Formula, Space group, Method, Specific heat capacity at constant volume cV (T = 298 K) [kJ/(kg K)]
Sr2SiSe2S2, P2_1/m, r²SCAN+rVV10, 0.373
cubic SrGeO3, -, DFT-r2SCAN, 0.475
HfFeRuGe, F-43m, DFT-r2SCAN, 0.227
CuGa3As2Te2, P-4m2, r²SCAN+rVV10, 0.278
scottyite (BaCu2Si2O7), -, DFT-r2SCAN, 0.484
orthorhombic Cs2MoO4, -, DFT-r2SCAN, 0.334
Cd2SnSiAs4, I-4, r²SCAN+rVV10, 0.277
LiCa2SiN3, P2_1/c, DFT-r2SCAN, 0.803
Sr2AuF6, Cmce, DFT-r2SCAN, 0.416
Ca5In2Sb6, Pbam, r²SCAN+rVV10, 0.270
R-Nb2O5, -, DFT-r2SCAN, 0.491
GdBi2AuO6, P2/m, DFT-r2SCAN, 0.239